1. Zr3Sn(111) (space group No. 221), 12.7 Å film: r2SCAN+SOC (remark: doubtful: it includes the strain energy of another functional's geometry) surface formation energy 1.5 J m⁻²
2. C10H24Cu2N4O8 (space group P-1), at 2 GPa: rev-vdW-DF2+U (remark: not the ground state; doubtful) hole eff. mass (directional harmonic avg.) 2.466 m_e
3. Na2CuSbS3 (space group P21/c): r2SCAN shifted to the HSE06 gap long-wavelength index of refraction 2.50, optical permittivity ε_opt 6.23, 589 nm refractive index 3.05, Δn(λ → ∞) 0.347, refractive-index anisotropy at 589 nm 1.227, direct absorption onset at α = 1 μm⁻¹ 2.13 eV
4. SnGeSe3 (space group No. 162): rev-vdW-DF2 electronic DOS in a window of about ±0.2 eV centered on the Fermi energy 0.422 states/eV per atom
5. CuScHfSe4 (space group No. 74): r2SCAN meta-GGA nearest-neighbour Cu–Se distance 2.40 Å, nearest-neighbour Hf–Se distance 2.66 Å, nearest-neighbour Sc–Se distance 2.69 Å
6. Ga4AlP3As2 (space group No. 160), -1.5% biaxial strain in the (10-10) plane: DFT (PBEsol) lowest zone-centre optic mode frequency (negative when imaginary) 44.87 cm⁻¹
7. CdGa4P4S (space group R3m), holes: r2SCAN+SOC Seebeck coefficient at 300 K and a carrier concentration of 1e+18 cm⁻³ 481 μV/K, Seebeck coefficient at 300 K and a carrier concentration of 1e+19 cm⁻³ 290 μV/K, Seebeck coefficient at 300 K and a carrier concentration of 1e+20 cm⁻³ 128 μV/K, Seebeck coefficient at 300 K and a carrier concentration of 1e+21 cm⁻³ 40 μV/K
8. C6H16Cl2N2O3 (space group No. 4): r2SCAN+rVV10 nearest-neighbour H–O distance 0.98 Å, nearest-neighbour H–N distance 1.03 Å, nearest-neighbour C–H distance 1.09 Å, nearest-neighbour C–O distance 1.22 Å, nearest-neighbour H–Cl distance 1.99 Å
9. Be2Ge2As3P(111) (space group No. 5): r2SCAN+rVV10 (remark: may be polar) surface formation energy 1.3 J m⁻²
10. V4Cr2Al3C3 (space group No. 15): r2SCAN meta-GGA DOS(EF) 0.44 per eV per atom
11. BaMgAlSi2 (space group No. 119): r2SCAN meta-GGA K0 54 GPa
12. Al4GeHfO10 (space group Amm2): SevenNet-0+D3(BJ) (machine-learned potential) lowest zone-centre optic mode frequency (negative when imaginary) 117.0 cm⁻¹
13. KNa2VSe4(100) (space group No. 121), 3.7 Å film: BEEF-vdW calculated E_gap 1.3 eV
14. PdPtBi4 (space group No. 123): r2SCAN+rVV10 average atomic basin volume of palladium from Bader analysis 21.1 Å3, average atomic basin volume of platinum from Bader analysis 24.3 Å3, average atomic basin volume of bismuth from Bader analysis 27.5 Å3
15. Na3Si17 (space group Fd-3m): HSE06+D3 ΔEf 0.0 eV atom⁻¹
16. SiSSe (space group No. 46), at 6 GPa: G0W0+BSE exciton binding energy (lowest direct state) 0.313 eV, index of refraction n at a wavelength of 589 nm accounting for electron-hole attraction 2.486
17. Hg2SeO2F2 (space group No. 13): r2SCAN+rVV10 nearest-neighbour Se–O distance 1.70 Å, nearest-neighbour Se–F distance 1.93 Å, nearest-neighbour Hg–O distance 2.13 Å
18. In2GaAlAs4 (space group No. 115): BEEF-vdW ΔEf -0.3 eV atom⁻¹
19. C4H7N3O3 (space group P21/c): r2SCAN+rVV10 average C Bader charge 0.55 e, average H Bader charge 0.20 e, average O Bader charge -0.58 e, average N Bader charge -0.61 e
20. Ru4NiPdAl4 (space group No. 38), -1% uniaxial strain along [001]: HSE06 hybrid DFT volume per atom 13 Å³ per atom
21. KDyS2 (space group No. 166): r2SCAN+rVV10 Vzz(K) -1.88 ×10²¹ V/m², η of the EFG at K 0.00, magnitude of the K quadrupole coupling constant 2.74 MHz, highest K NQR frequency 1.37 MHz, Vzz(S) -0.048 ×10²¹ V/m², η of the EFG at S 0.00
22. Mg5Ni6Sn (space group Cmmm): r2SCAN meta-GGA calculated band gap with SOC 0.00 eV
23. VSb3Se8 (space group No. 166), at 600 K: r2SCAN+rVV10 (remark: metallic, and in good metals electrons carry most of the heat; the lattice part leaves out scattering by electrons, so may be too high) κL 3.0 W/m·K, isotopically pure lattice thermal conductivity 3.0 W/m·K, κ_lat (grain size 100 nm) 2.1 W/m·K, phonon thermal diffusivity 1.9 mm²/s, isochoric heat capacity Cv 1.59 MJ/(m³ K), mode-heat-capacity-weighted average anharmonic linewidth as a percentage of frequency 3.0
24. Li2PbCdBr6 (space group No. 146): r2SCAN+rVV10 Vzz(Pb) 5.03 ×10²¹ V/m², η of the EFG at Pb 0.00, Vzz(Cd) 1.02 ×10²¹ V/m², η of the EFG at Cd 0.00